Simulation summary

Calculations on Ir3 Ni1 Sb12 (space group R-3, No. 148) with r2SCAN yield a total magnetic moment per formula unit of 0.00 μB. With r2SCAN+rVV10, we obtain for Ho4SnSe3 (space group I4/mmm) (remark: 4f moments left out) a magnetic moment per formula unit of 0.00 μB. Calculations on N8 Ta1 Ti4 Zr1 (space group Amm2, No. 38) with r2SCAN yield a magnetic moment of 0.00 μB per formula unit. With r2SCAN, we obtain for T1-Mo5Si3 a total magnetic moment of 0.00 μB/formula unit. Calculations on Ba3CaFeRuO9 (space group P3m1) with r2SCAN (remark: doubtful: two programs disagree under PBEsol; another spin order may be lower) yield a magnetic moment of 6.0 μB per formula unit. Calculations on shcherbinaite (V2O5) with r2SCAN+D4 yield a total spin moment of 0.00 μB per formula unit. Calculations on Na2Pb2O3 (space group C2/m) with r2SCAN yield a net moment of 0.00 μB/formula unit. With r2SCANh, we obtain for Ca15MgGe16N32 (space group I-4) a net moment of 0.00 μB per formula unit.